DFT results

Q: What does r²SCAN+rVV10 give for Fe1 H2 Mg9 O12 (space group P3m1)?
A: The magnetization M is 0.00 μB per atom.